rubidium lanthanum palladium hydride RbLaPd₂H₆ (space group C2/c) by r2SCAN meta-GGA -> convex hull distance ΔE_hull 74 meV per atom, cohesive energy per atom 3.09 eV/atom, mass density 4.56 g/cm3
potassium calcium mercury fluoride K₂CaHgF₆ (space group P2₁/c) by r2SCAN meta-GGA -> convex hull distance ΔE_hull 18 meV per atom, cohesive energy per atom 3.89 eV/atom, mass density 4.26 g/cm3, E_form (SOC) -2.935 eV/atom